Simulation summary

## Mn2O(PO4) (C2/c)
r2SCAN meta-GGA results
cell volume: 366.1 Å³
number of formula units Z: 4

## purple gold (AuAl₂)
DFT (PBEsol) results
conventional cell volume: 216.3 Å³
number of atoms in the cell: 12

## hexagonal PbSrTi₂O₆ (P-6m2)
DFT (PBEsol) results
unit-cell volume: 132.2 Å³
number of formula units Z: 1

## orthorhombic Rh₅Al₃ (Cmmm)
MACE-MPA-0 (machine-learned potential) results
volume of the conventional unit cell (16 atoms): 222.0 Å³

## tetragonal HfTi₂Al₄ (I4/mmm)
SOGGA results
conventional cell volume (14 atoms): 233.0 Å³
volume per atom: 16.64 Å³

## MgGeO3 (R3)
HSE06 hybrid DFT results
unit cell volume (hexagonal axes): 568.0 Å³
number of atoms in the cell: 60

## hexagonal Ti₄SiC₂Sb (P-6m2)
SevenNet-0 (machine-learned potential) results
cell volume V: 113.0 Å³
number of atoms in the cell: 8
volume per atom: 14.12 Å³

## orthorhombic PbB₄O₇ (Pmn2₁)
PET-OMATPES (a learned potential that was trained on r2SCAN), at its own relaxed structure and not DFT's results
volume of the conventional unit cell: 205.9 Å³
number of atoms in the cell: 24

## orthorhombic ZrPtSi₄ (Amm2)
PET-MAD-S 1.6 (machine-learned potential) results
remark: doubtful: it relaxed to a cell whose proportions differ from the given one's by over 8%
unit cell volume: 183.9 Å³
number of atoms in the cell: 12

## NaMg2AlS4 (I-42m)
DFT (PBEsol) results
unit cell volume: 358.8 Å³
number of formula units Z: 2
volume per atom: 22.43 Å³

## tetragonal Ta₅Pd (P4/mmm)
r2SCAN meta-GGA results
unit cell volume (6 atoms): 105.4 Å³
volume per atom: 17.56 Å³

## monoclinic KRb₅Br₆ (Cm)
PET-OMAD-S+D3(BJ) (machine-learned potential) results
unit-cell volume (Z = 2): 883.1 Å³